Calculated properties

Task: estimate the r2SCAN+DMFT on the frontier bands at 600 K, paramagnetic result for CrF6Li2 (space group P4_2/mnm) (bands: r2scan, kelvin: 600).
Answer: paramagnetic gap from DMFT on the frontier bands 5.4 eV and long-lived local moment along one axis from paramagnetic DMFT on the frontier bands 2 Bohr magnetons

Task: estimate the PBEsol+DMFT on the frontier bands at 600 K, paramagnetic result for vanadous chloride (VCl2) (space group Fd-3m) (kelvin: 600).
Answer: paramagnetic gap from DMFT on the frontier bands 4.3 eV, long-lived local moment along one axis from paramagnetic DMFT on the frontier bands 3 Bohr magnetons and z component of the instantaneous local moment in frontier-band DMFT 2.99 Bohr magnetons

Task: estimate the PBEsol+DMFT on the frontier bands at 600 K, paramagnetic result for CoNa2O6Te (space group R3) (kelvin: 600).
Answer: paramagnetic gap from DMFT on the frontier bands 1.6 eV, long-lived local moment along one axis from paramagnetic DMFT on the frontier bands 1 Bohr magnetons and z component of the instantaneous local moment in frontier-band DMFT 1.01 Bohr magnetons

Task: estimate the PBEsol+DMFT on the frontier bands at 600 K, paramagnetic result for Y2TcO5 (space group C2/m) (kelvin: 600).
Answer: paramagnetic gap from DMFT on the frontier bands 2.5 eV, long-lived local moment along one axis from paramagnetic DMFT on the frontier bands 2 Bohr magnetons and z component of the instantaneous local moment in frontier-band DMFT 1.98 Bohr magnetons

Q: What does r2SCAN+DMFT on the frontier bands at 600 K, paramagnetic give for cobaltic fluoride (CoF3) (space group C2/c) (bands: r2scan, kelvin: 600)?
A: The paramagnetic gap from DMFT on the frontier bands is 4.2 eV, the long-lived local moment along one axis from paramagnetic DMFT on the frontier bands is 0.0 Bohr magnetons and the z component of the instantaneous local moment in frontier-band DMFT is 0.17 Bohr magnetons.

Q: What does r2SCAN+DMFT on the frontier bands at 600 K, paramagnetic give for LiO2V (space group I4_1/amd) (bands: r2scan, kelvin: 600)?
A: The paramagnetic gap from DMFT on the frontier bands is 1.7 eV and the long-lived local moment along one axis from paramagnetic DMFT on the frontier bands is 2 Bohr magnetons.